Simulation summary

According to PET-OMat-S (machine-learned potential), InAl4NP4 in R3m has a volume of 19.7 Å^3/atom.